Calculated properties

With r²SCAN+U, we obtain for the (100) surface of Sr2MnMoO6 [I4/m] (ending in half a plane of O over half a plane of O and Sr2MnMoO2) a moment within spheres of topmost atoms (Mn) of 3.87 μB and a moment within spheres of topmost atoms (Mo) of 0.02 μB.
With DFT-r2SCAN, we obtain for Mo2CoS4 [C2/c] an energy above hull of 75 meV/atom, a cohesive energy of 4.73 eV/atom and a density of 5.59 g/cm³.
With r²SCAN with HSE06's shift, we obtain for amorphous Hf52Y24Ta13Ti11 oxide (remark: a learned potential made the glass) a theoretical Tauc gap of 4.47 eV and a refractive index at 633 nm of 2.095.
Calculations on AlZrLi2B8 [P6/mmm] with DFT-r2SCAN yield a net moment of 0.00 μB per atom.
Calculations on iron trialuminide [P4_2/mnm] with DFT-r2SCAN yield a density of 3.73 g/cm³, an energy above competing phases of 19 meV/atom and a cohesive energy of 4.07 eV/atom. In experiments on FeAl3 (C2/m), the density is 3.896 g/cm³.
Calculations on MgAu8Al2 [C2/m] with DFT-r2SCAN yield an electrons per atom (filled shells, Au 5d) of 9.7, a band centre from the Fermi level (filled shells, Au 5d) of -5.11 eV, an electrons per atom (filled shells, Al 3p) of 2.5 and a band centre from the Fermi level (filled shells, Al 3p) of -4.69 eV.
Calculations on BiLaBa2O6 [Fm-3m] with r²SCAN shifted to the HSE06 gap yield a refractive index at long wavelengths of 2.02, an electronic permittivity of 4.07, a refractive index at 589 nm of 2.07, a Abbe number of 27, an onset of direct absorption at 1 per μm of 4.52 eV and a theoretical onset above band gap of 0.71 eV.
With DFT-r2SCAN, we obtain for Ga2Au2AgBa [P-3m1] a theoretical band gap of 0.00 eV.
Calculations on the PtCoO2(11-20)/Ta3B2(100) interface with r²SCAN+rVV10 yield a work of separation of 5.03 J/m², a shortest distance across of 1.95 Å and a contact potential of 1.34 eV.
Calculations on SrGeRuO6 [P-31c] with DFT-HSE06 yield a theoretical band gap of 1.71 eV.
With DFT-HSE06, we obtain for GaAl3P4 [P-43m] a theoretical least direct gap of 2.31 eV and a theoretical band gap with spin-orbit coupling of 2.29 eV.
With DFT-r2SCAN, we obtain for Ba2RhPtGe [P4/nmm] a mean Bader basin volume (Ba) of 29.3 Å³, a mean Bader basin volume (Rh) of 20.3 Å³, a mean Bader basin volume (Pt) of 39.2 Å³ and a mean Bader basin volume (Ge) of 26.2 Å³.
Calculations on gillardite (Cu3NiO6H6Cl2) (T/K = 300) with r²SCAN+U yield a median free path (heat carriers) of 42 nm, a median speed (heat carriers) of 3.0 km/s and a median lifetime (heat carriers) of 13 ps.
Calculations on the (111) surface of L12 TiIr3 [Pm-3m] (11.1 Å film) with r²SCAN+rVV10 yield a work function of 5.15 eV.
Calculations on Ag2SiS3 [Cmc2_1] with DFT-r2SCAN yield a switching barrier upper bound of 150 meV/atom, a polar well depth upper bound of 150 meV/atom, an ideal switching field upper bound of 34.7 MV/cm and a non-polar reference's energy above the crystal of 150 meV/atom.
Calculations on interstitial O in Ga4SiO8 [C2/m] with r²SCAN with HSE06 band edges yield a zero phonon line (hole capture at charge -1) of 2.31 eV and a classical barrier to nonradiative capture (hole capture at charge -1) of 0.01 eV.